Calculations on K3Pm2SmO6 (#12) with HSE06 (remark: 4f levels left out) yield a computed minimum direct energy gap of 5.33 eV.
Calculations on C8H18Cl2N6O4Pt (P-1) with HSE06 yield a computed minimum direct energy gap of 4.62 eV, a computed band gap with SOC of 4.44 eV and a computed SOC-corrected minimum direct gap of 4.51 eV.
Calculations on K3Ce2PuTe6 (#12) with HSE06 yield a computed minimum direct energy gap of 2.20 eV.
With HSE06, we obtain for CsNa2Hg2F7 (I4/mmm) a computed minimum direct energy gap of 4.65 eV, a computed band gap with SOC of 2.67 eV and a computed SOC-corrected minimum direct gap of 4.52 eV.
With HSE06, we obtain for BaTmAgSe3 (#63) (remark: 4f levels left out) a computed minimum direct energy gap of 2.37 eV.
Calculations on RuW2Te4 (#1) with HSE06 yield a computed minimum direct energy gap of 0.79 eV, a computed band gap with SOC of 0.32 eV and a computed SOC-corrected minimum direct gap of 0.58 eV.
With HSE06, we obtain for FrKSe5 (#8) a computed minimum direct energy gap of 1.96 eV, a computed band gap with SOC of 1.72 eV and a computed SOC-corrected minimum direct gap of 1.91 eV.
With HSE06, we obtain for Gd2SiI2 (R-3m) a computed minimum direct energy gap of 0.51 eV.
Calculations on marcasite-type RuAs2 (Pnnm) with GW (G0W0@r2SCAN) yield a computed minimum direct energy gap of 1.11 eV, a quasiparticle weight at the valence band maximum of 0.75, a quasiparticle renormalization factor Z at the CBM of 0.75, a computed band gap with SOC of 0.86 eV and a computed SOC-corrected minimum direct gap of 1.11 eV. In the lab, it shows a band gap of 0.8 eV.
Calculations on calcium orthotellurate (Ca3TeO6) (#148) with HSE06 yield a computed minimum direct energy gap of 5.90 eV, a computed band gap with SOC of 5.45 eV and a computed SOC-corrected minimum direct gap of 5.90 eV.
With HSE06, we obtain for TlHgAs3S6 (#14) a computed minimum direct energy gap of 2.43 eV, a computed band gap with SOC of 2.34 eV and a computed SOC-corrected minimum direct gap of 2.38 eV.
Calculations on YSGG (Y3Sc2Ga3O12) (#230) with HSE06 yield a computed minimum direct energy gap of 5.51 eV and a computed band gap with SOC of 5.50 eV.
With HSE06, we obtain for CuGa2AsSe2 (#119) a computed minimum direct energy gap of 0.94 eV.
Calculations on CsCuSc2S4 (Cmcm) with HSE06 yield a computed minimum direct energy gap of 1.89 eV and a computed band gap with SOC of 1.84 eV.
Calculations on CsTiF3 (#187) with HSE06 yield a computed minimum direct energy gap of 1.48 eV.
Calculations on KMnInCl4 (P21/m) with HSE06 yield a computed minimum direct energy gap of 4.48 eV.